First-principles data

* CuIr$_6$Ru [P4/mmm]: r2SCAN conventional cell volume (Z = 1) 111.0 Å³
* Si$_3$CGe$_2$ [P3m1]: SCAN conventional cell volume 105.1 Å³, number of atoms in the cell 6
* CsFeO2 [I-42d]: HSE06 volume of the unit cell (Z = 4) 297.1 Å³
* GaLaAs [I-4m2]: PBEsol volume of the conventional unit cell (Z = 4) 275.5 Å³
* ZrTi6Si4 [R-3m]: OFR2 unit cell volume (hexagonal axes) 520.5 Å³, number of formula units Z 3, volume per atom 15.77 Å³
* CuAsTeO$_6$ [P-31c]: r2SCAN+U unit cell volume (18 atoms) 205.7 Å³
* Os$_2$O$_5$ [C2/m]: r2SCAN unit cell volume (Z = 2) 180.0 Å³
* SnZnO$_2$ [P4mm]: PBE+D3(BJ) unit cell volume 66.78 Å³, number of atoms in the cell 4